We ran r2SCAN+SOC on C12H10Cl3NO3S (P21/m) and found that its spin splitting of the valence band is 0.00 meV, its spin-splitting coefficient αVB is 0.00 eV Å, its CB spin splitting is 0.00 meV and its linear spin-splitting coefficient of the conduction band is 0.00 eV Å.

When B2MnO16S4 (P21/c) is calculated with r2SCAN+U, the elastic tensor component C11 is 59.2 GPa, the elastic tensor component C12 is 41.7 GPa, the elastic tensor component C13 is 46.7 GPa, the elastic tensor component C22 is 86.2 GPa, the elastic tensor component C23 is 37.3 GPa and the elastic tensor component C33 is 83.8 GPa.

When protactinium uranium nitride (Pa6UN12) (R-3) is calculated with DFT-r2SCAN, the 6d-projected electron count per Pa site in the occupied bands is 1.9, the protactinium 6d band centre (filled states only, valence band top at zero) is -2.85 eV, the 5f-projected electron count per Pa site in the occupied bands is 1.5, the protactinium 5f band centre (filled states only, valence band top at zero) is -1.24 eV, the 6d-projected electron count per U site in the occupied bands is 1.9 and the uranium 6d band centre (filled states only, valence band top at zero) is -2.91 eV.

When GeSeS (P-4m2) (2 + 2 superlattice) is calculated with evGW0@r2SCAN, the median optical transition energy E_med is 6.886 eV.

We ran DFT-r2SCAN on yttrium rhenium boride (Y3ReB7) (Cmcm) and found that its product of resistivity and electron mean free path along the least favourable axis is 47.4 ×10⁻¹⁶ Ω m².

We ran DFT-r2SCAN on tantalum cobalt gallium antimonide (Ta2Co2GaSb) (I-42d) and found that its elastic tensor component C11 is 339 GPa, its elastic tensor component C12 is 114 GPa, its elastic tensor component C13 is 113 GPa, its elastic tensor component C33 is 336 GPa, its elastic tensor component C44 is 97.1 GPa and its elastic tensor component C66 is 98.7 GPa.

We ran GAM on intermetallic Ta5Mn4Ni (P4/mmm) (+3% equibiaxial strain in (001)) (remark: doubtful) and found that its near-Fermi-level density of states (DOS, window half-width ≈ 0.2 eV) is 0.654 states/eV per atom.

We ran dielectric-dependent PBE0 on a-Ti0.8Y0.2O1.9/InGaP2 (remark: a learned potential made the glass; this method failed its lab check) and found that its calculated Eg of the dielectric is 4.924 eV.

We ran r2SCAN+rVV10 on C8H12N2NiO4S (Pmc21) and found that its Vzz at the N nucleus is -6.07 ×10²¹ V/m², its quadrupole asymmetry parameter for nitrogen is 0.41, its N quadrupolar coupling constant CQ (absolute value) is 3.00 MHz, its highest nuclear quadrupole resonance frequency of nitrogen is 2.55 MHz, its Vzz at the Ni nucleus is 2.59 ×10²¹ V/m² and its quadrupole asymmetry parameter for nickel is 0.67.

When B4Ge3Mn12Nb12Si5 (P-6) is calculated with DFT-r2SCAN, the maximum local magnetic moment is 2.86 μB, the magnetic polarization J is 0.00 T, the absolute spin polarisation at the Fermi level is 0.00 % and the energy change from FM to the most stable non-FM ordering is -53 meV per magnetic atom.

We ran r2SCAN+rVV10 on intermetallic EuBi2 (I41/amd) and found that its product of resistivity and electron mean free path along the least favourable axis is 99.1 ×10⁻¹⁶ Ω m².

We ran DFT-r2SCAN on intermetallic PdPt2In2 (C2/c) and found that its 4d-projected electron count per Pd site in the occupied bands is 9.4, its mean energy of the filled palladium 4d states measured from the Fermi level is -2.89 eV, its 5d-projected electron count per Pt site in the occupied bands is 9.1, its mean energy of the filled platinum 5d states measured from the Fermi level is -3.10 eV, its 5s-projected electron count per In site in the occupied bands is 1.0 and its mean energy of the filled indium 5s states measured from the Fermi level is -6.61 eV.